With r2SCAN+rVV10, we obtain for HgSnS in P3m1 a m*_DOS (electrons) of 0.81 m_e, a CB effective density of states at room temperature of 1.8e+19 per cm³, an energy offset of the second conduction band from the first of 1.67 eV, a hole effective mass mh* of 0.38 m_e, a hole DOS effective mass of 1.9 m_e and a Nv at room temperature of 6.3e+19 per cm³.

Calculations on a Zn vacancy defect (Va_Zn) in BaZn3V2O8(OH)2 in R-3m with r2SCAN with HSE06 band edges (remark: By its imaginary polar vibration the perfect crystal would distort at 0 K, and these numbers are for the undistorted form) yield a N_unpaired (q = +2) of 0.00, a N_unpaired (q = +1) of 1, a N_unpaired (q = 0) of 0.00 and a N_unpaired (q = -2) of 0.00.

Calculations on rhombohedral MoS2 (-2.4% (0001) biaxial strain) with HSE06+D3(BJ) yield a computed min. direct gap of 2.554 eV.

With r2SCAN, we obtain for VW2Mo in Fm-3m a V 3d electron count per atom (filled states) of 3.9, a V 3d-band center vs. EF (occupied states) of -1.77 eV, a W 5d electron count per atom (filled states) of 4.9, a W 5d-band center vs. EF (occupied states) of -2.58 eV, a Mo 4d electron count per atom (filled states) of 5.3 and a Mo 4d-band center vs. EF (occupied states) of -2.88 eV.

With r2SCAN, we obtain for the (100) surface of Co8Ge in I4/mmm (ending in Co over 2 Co) an E_vac − EF of 4.58 eV.

With r2SCAN+U, we obtain for LiNi3AlO8 in R-3m a theoretical density of 4.58 g cm⁻³ and an energy above the convex hull of competing phases of 75 meV/atom.

With r2SCAN, we obtain for Sr2MgCu4Ga3 in P-4m2 an imaginary part of the interband dielectric function at 0.5 eV of 94, an imaginary part of the interband dielectric function at 0.75 eV of 37, an imaginary part of the interband dielectric function at 1 eV of 31, an imaginary part of the interband dielectric function at 1.25 eV of 25, an imaginary part of the interband dielectric function at 1.5 eV of 22 and an imaginary part of the interband dielectric function at 2 eV of 12.

Calculations on Cu2ZnPtO4 in Cmmm with r2SCAN+U yield a modulus of rigidity (G) of 34 GPa and a Young's modulus of 96 GPa.

Calculations on La21Mn8C12Sb7 (111) in Fm-3m (outermost layer 3 Sb, subsurface 3 La) with r2SCAN yield an E_vac − EF of 3.16 eV.

Calculations on VPt6Zn in P4/mmm with r2SCAN yield a logarithmic volume derivative of the magnetic moment of 2.17 and a bulk modulus under hydrostatic loading of 246 GPa.

With SevenNet-l3i5 (machine-learned potential), we obtain for RbAuSe2 in P4/mbm a formation energy from the elements of -0.60 eV per atom.

With r2SCAN with HSE06 band edges, we obtain for the CaSi–Si(100) interface, with Mo segregation (remark: this method failed its lab check) an electron Schottky barrier of 0.66 eV and a hole Schottky barrier of 0.46 eV.